Calculated properties

SnS grown in a hydrogen ambient (10^−4 bar, 700 °C, anion share 1) with Na at a doping level of 10^19.95 cm⁻³ and given a post-growth anneal at 350 °C
functional: HSE (33% exact exchange)
remark: hydrogen from H2 or its compound with the anion, whichever gives it the lower chemical potential
acceptor level measured from the valence-band edge: 0.00140 eV

GaP grown at 900 °C (anion share 0) with Zn at a doping level of 10^17 cm⁻³
functional: HSE (33% exact exchange) defect calculations
acceptor level measured from the valence-band edge: 0.0474 eV

Mg/In co-doped cubic GaN (10^16.5 cm⁻³ Mg, 10^19 cm⁻³ In) annealed at 900 °C after growth at 1400 °C, anion share 1 and a hydrogen pressure of 10^−1 bar
functional: VASP (PBEsol with hybrid band edges)
remark: hydrogen from H2 or its compound with the anion, whichever gives it the lower chemical potential
acceptor level measured from the valence-band edge: 0.127 eV

Ge:Ga (N_Ga = 10^20.1 cm⁻³, T_growth = 650 °C)
functional: HSE (25% exact exchange in Si, 33% in Ge)
acceptor level measured from the valence-band edge: 0.00983 eV